{"formula": "ZrPt2Ag", "sg": "I4/mmm", "xc": "HSE06", "cell volume V [Å³]": 133.6, "number of atoms in the cell": 8}
{"formula": "BaAuTeF", "sg": "P4/nmm", "xc": "r²SCAN+rVV10", "cell volume V [Å³]": 190.8, "number of atoms in the cell": 8}
{"formula": "Ba4Zr3O10", "sg": "I4/mmm", "xc": "r²SCAN", "cell volume V [Å³]": 534.8, "number of formula units Z": 2, "volume per atom [Å³]": 15.73}
{"formula": "CaCd7Al4As4S8", "sg": "R3m", "xc": "r²SCAN+rVV10", "cell volume V (hexagonal axes) [Å³]": 1762, "number of formula units Z": 3, "volume per atom [Å³]": 24.47}
{"formula": "C7H3F2Bi", "sg": "P2_1/m", "xc": "r²SCAN+D3(BJ)", "cell volume V [Å³]": 346.9, "number of formula units Z": 2, "volume per atom [Å³]": 13.34}
{"formula": "Ba2ReO3N", "sg": "I4mm", "xc": "r²SCAN", "cell volume V [Å³]": 221.3, "number of formula units Z": 2, "volume per atom [Å³]": 15.81}
{"formula": "BaSrO8", "sg": "C2", "xc": "r²SCAN+D3(BJ)-ATM", "cell volume V [Å³]": 261.7, "number of formula units Z": 2}
{"formula": "TaSn2Se6", "sg": "P-3m1", "xc": "optB88-vdW", "cell volume V (Z = 1) [Å³]": 234.3}
{"formula": "SrPt2Zn3", "sg": "C2/m", "xc": "r²SCAN", "cell volume V [Å³]": 469.2, "number of atoms in the cell": 24}
{"formula": "Sr2CuO2I", "sg": "R-3m", "xc": "r²SCAN", "cell volume V (hexagonal axes) [Å³]": 430.7, "number of atoms in the cell": 18}
{"formula": "Zn2PbGeP4", "sg": "I-4", "xc": "HSE06", "cell volume V [Å³]": 351.1, "number of formula units Z": 2}
{"formula": "SrMg2N2", "sg": "P-3m1", "xc": "PBEsol", "cell volume V (Z = 1) [Å³]": 71.13}
{"formula": "Co6InN3", "sg": "Cmmm", "xc": "r²SCAN", "cell volume V (Z = 12) [Å³]": 1957, "volume per atom [Å³]": 16.31}
{"formula": "Sr2AgAs", "sg": "R-3m", "xc": "MACE-MPA-0 (machine-learned potential)", "cell volume V (hexagonal axes, 12 atoms) [Å³]": 409.5}
{"formula": "MgZn2S3", "sg": "Cc", "xc": "r²SCAN+rVV10", "cell volume V (24 atoms) [Å³]": 488.9, "volume per atom [Å³]": 20.37}
{"formula": "Ge5Sb2Te5", "sg": "Pm", "xc": "r²SCAN+D4", "cell volume V [Å³]": 341.0, "number of formula units Z": 1}